Simulation summary

With r²SCAN, we obtain for CaMg3Se4 (space group Cm, No. 8) (-2.4% uniaxial strain along [010]) a longest Mg–neighbour distance in the first coordination sphere of 2.660 Å and a ⟨ε⊥⟩ of 0.830 %.